Simulation summary

Q: What does r²SCAN give for the (111) TiZnGa$_2$ surface (P4/mmm, tetragonal)?
A: The electron work function is 4.30 eV.

Q: What does r2SCAN+U give for Mg$_{30}$MnFeO$_{32}$ (Pmmm, orthorhombic) (at 300 K)?
A: The frequency below which phonons contribute 50% of κ$_L$ is 75 cm^-1 and the frequency below which phonons contribute 90% of κ$_L$ is 309 cm^-1.

Task: estimate the HSE03 result for an aluminum-on-tin substitution (site 2 of 2) in ZrNbSn$_2$S$_8$ (Pm, monoclinic) (1 in 8).
Answer: DOS within ~0.4 eV of E$_F$ 0.169 states/eV per atom

Q: What does LDA give for TiNb$_2$WSe$_8$ (Pmm2, orthorhombic)?
A: The DOS within ~0.4 eV of E$_F$ is 0.601 states/eV per atom and the largest local magnetic moment (spin contribution) is 0.000 Bohr magnetons.

Task: estimate the r2SCAN shifted to the HSE06 gap result for ZnCrO$_4$ (zinc chromate(VI)) (Cmcm, orthorhombic).
Answer: optical absorption edge at 1 μm⁻¹ (direct transitions only) 3.40 eV, computed onset energy in excess of the band gap E$_g$ 0.02 eV, optical absorption edge at 10 μm⁻¹ (direct transitions only) 3.83 eV, direct absorption coefficient at 589 nm 0.00 per μm and theoretical maximum power conversion efficiency of a 0.5 μm thick solar cell from direct absorption 1.7 %

Q: What does PBEsol give for RhNiCu (P3m1, trigonal)?
A: The min. optical phonon freq. at Γ (imag. as negative) is 111.5 cm^-1.

Q: What does HSE06 + spin-orbit coupling give for holes in SrAl$_2$(PO$_4$)$_2$F$_2$ (P2$_1$2$_1$2$_1$, orthorhombic) (remark: The holes are so heavy that they may hop rather than move in bands, which the calculation assumes)?
A: The S at carrier concentration 1e+18 cm⁻³ and T = 900 K is 838 uV/K, the S at carrier concentration 1e+19 cm⁻³ and T = 900 K is 640 uV/K, the S at carrier concentration 1e+20 cm⁻³ and T = 900 K is 441 uV/K and the S at carrier concentration 1e+21 cm⁻³ and T = 900 K is 243 uV/K.

Q: What does HSE06 give for an oxygen-on-tellurium substitution in rocksalt barium monotelluride (Fm-3m, cubic)?
A: The (+2/0) thermodynamic transition level above the valence band edge is 0.23 eV and the (+2/0) thermodynamic transition level below the conduction band edge is 2.07 eV.

Task: estimate the r²SCAN result for the (101) Zr$_2$Ni$_2$InSb surface (I-42d, tetragonal) (top layer ZrSb, then Ni, from the bulk band edges).
Answer: surface EA 3.70 eV

Q: What does r2SCAN+rVV10 give for In$_2$CrTe$_6$ (P-1, triclinic)?
A: The ΔH$_f$ is -0.26 eV/atom.

Task: estimate the r²SCAN result for Ti$_2$SnN (R3m, rhombohedral).
Answer: absorption cross section per unit volume of a small sphere in water from 400 to 700 nm 14 μm²/μm³ and absorption cross section per unit volume of a small sphere in water from 700 to 1350 nm 6.4 μm²/μm³

Task: estimate the r²SCAN result for LaAuZn (Pnma, orthorhombic).
Answer: second-order elastic constant C$_{11}$ 67.0 GPa, second-order elastic constant C$_{12}$ 49.0 GPa, second-order elastic constant C$_{13}$ 45.9 GPa, second-order elastic constant C$_{22}$ 135 GPa, second-order elastic constant C$_{23}$ 70.9 GPa and second-order elastic constant C$_{33}$ 110 GPa

Q: What does r²SCAN give for NiCu (P6$_3$/mmc, hexagonal)?
A: The L* is 84, the CIE a* is 0.00, the CIE 1976 b* coordinate is 4 and the chroma (C*$_{ab}$) is 4.

Task: estimate the r2SCAN+rVV10 result for a sheet of As$_2$OS$_2$ (P1, triclinic) (2 layers).
Answer: cleavage energy 0.33 J/m^2

Q: What does r²SCAN give for YNiC (P4$_2$/mmc, tetragonal)?
A: The average volume of yttrium atoms by Bader partitioning is 14.4 Å^3, the average volume of nickel atoms by Bader partitioning is 17.0 Å^3 and the average volume of carbon atoms by Bader partitioning is 13.9 Å^3.

Task: estimate the r2SCAN with HSE06's shift result for a-Zn$_{0.51}$Ga$_{0.26}$Mg$_{0.23}$O$_{1.13}$ (remark: a learned potential made the glass).
Answer: refractive index (633 nm) 1.910

Task: estimate the r2SCAN+rVV10 result for C6H4CrErNO6 (P212121).
Answer: shear elastic modulus 21.5 GPa, modulus of elasticity in tension 56.5 GPa, lateral contraction ratio ν 0.31, calculated density 3.16 g/cc, B 48.5 GPa and elastic anisotropy index Aᵁ 1.4

Q: What does HSE06 give for CsKH$_2$Cl$_4$ (I422, tetragonal)?
A: The conduction-band effective mass is 0.44 m0.

Q: What does r²SCAN give for ErWB$_4$ (Pbam, orthorhombic)?
A: The hole effective mass along the c axis is 0.15 m0, the m*$_h$,a is 0.87 m0 and the b-axis hole effective mass is 2.2 m0.

Q: What does r2SCAN+U give for TlFeAlF6 (C2)?
A: The magnitude of the Fe spin magnetic moment with spin-orbit coupling is 3.50 Bohr magnetons and the total spin magnetic moment with spin-orbit coupling is 4.00 μB per formula unit.

Task: estimate the r2SCAN+SOC result for neutral strontium on the barium site in BaSr$_2$Mg (C2/m, monoclinic) (32-atom cell, from the pure elements) (remark: doubtful: it includes the strain energy of another functional's geometry).
Answer: energy of formation 0.07 eV

Task: estimate the HSE06 result for CaPb$_3$Br$_8$ (R-3m, rhombohedral).
Answer: computed E$_g$ (1L) 3.95 eV

Task: estimate the r²SCAN result for Zn$_6$Ga$_2$Al (C2/m, monoclinic).
Answer: zinc 3d density of states at the Fermi energy per eV per zinc atom 0.006, gallium 4s density of states at the Fermi energy per eV per gallium atom 0.11, gallium 4p density of states at the Fermi energy per eV per gallium atom 0.27 and aluminum 3p density of states at the Fermi energy per eV per aluminum atom 0.22

Task: estimate the r²SCAN result for Cu5Zn7Ga (Imm2).
Answer: interband imaginary permittivity ε″ at 3 eV 8.2 and interband imaginary permittivity ε″ at 5 eV 4.9